Calculated properties

DFT-r2SCAN gives GaCrVC (P-3m1) a largest spin moment within a sphere of 1.82 μB. r2SCAN+U gives Fe2BaNaF9 (P21/c) a largest spin moment within a sphere of 4.03 μB, a mean spin splitting in the top 1 eV of filled states of 0.002 eV, a mean spin splitting in the bottom 1 eV of empty states of 0.00 eV and a best other order less best altermagnet of 0.1 meV per magnetic atom. DFT-r2SCAN gives NbFeRhGa (F-43m) a largest spin moment within a sphere of 2.21 μB. r2SCAN+U+rVV10 gives TlAgCrCl6 (C2) a largest spin moment within a sphere of 2.71 μB.